Computed values

Q: What does DFT-PBEsol give for Ag3TaSeTe3 (space group No. 160)?
A: The volume of the unit cell (hexagonal axes, 24 atoms) is 612.1 Å³.

Q: What does r²SCAN+rVV10 give for Na2BiSb (space group P212121)?
A: The volume of the unit cell is 495.4 Å³ and the number of atoms in the cell is 16.

Q: What does DFT-PBEsol give for NiSbAs (space group No. 14)?
A: The volume of the unit cell is 219.0 Å³, the number of atoms in the cell is 12 and the volume per atom is 18.25 Å³.

Task: estimate the r²SCAN+rVV10 result for Ca4SbPO (space group No. 129).
Answer: volume of the unit cell 340.2 Å³, number of atoms in the cell 14 and volume per atom 24.30 Å³

Task: estimate the PET-OMat-S (machine-learned potential) result for PbSnSe2 (space group No. 166).
Answer: volume of the unit cell (hexagonal axes) 346.8 Å³, number of atoms in the cell 12 and volume per atom 28.90 Å³

Q: What does DFT-PBEsol give for W2TaMo3 (space group No. 35)?
A: The volume of the unit cell is 189.5 Å³ and the number of atoms in the cell is 12.

Task: estimate the PET-OMat-S (machine-learned potential) result for TiSiC2 (space group No. 186).
Answer: volume of the unit cell 95.40 Å³, number of atoms in the cell 8 and volume per atom 11.93 Å³

Q: What does DFT (r2SCAN) give for Hf2WAu (space group No. 123)?
A: The volume of the unit cell (Z = 1) is 75.18 Å³.

Task: estimate the MACE-MPA-0 (machine-learned potential) result for Li4Ag2ZnSn (space group R3m).
Answer: volume of the unit cell (hexagonal axes) 406.8 Å³ and number of formula units Z 3

Q: What does DFT (r2SCAN) give for Ti2V3Ni (space group No. 166)?
A: The volume of the unit cell (hexagonal axes, 18 atoms) is 253.4 Å³.

Q: What does DFT-PBEsol give for wurtzite BN?
A: The volume of the unit cell (Z = 2) is 23.54 Å³.

Q: What does MACE-MPA-0 (machine-learned potential) give for GaAlNSb (space group No. 25) (remark: doubtful: it relaxed to a cell whose proportions differ from the given one's by over 8%)?
A: The volume of the unit cell is 73.98 Å³ and the number of formula units Z is 1.

Q: What does DFT-PBEsol give for TaNbVC3 (space group P-6)?
A: The volume of the unit cell is 65.32 Å³ and the number of atoms in the cell is 6.

Q: What does r²SCAN+rVV10 give for SnPbZn2SeTe3 (space group Pm)?
A: The volume of the unit cell (Z = 1) is 244.3 Å³ and the volume per atom is 30.53 Å³.

Task: estimate the r²SCAN+SOC result for ZrScGa4 (space group No. 191).
Answer: volume of the unit cell (6 atoms) 104.3 Å³ and volume per atom 17.38 Å³

Task: estimate the r²SCAN+rVV10 result for C16H22N8O (space group C2).
Answer: volume of the unit cell (94 atoms) 854.5 Å³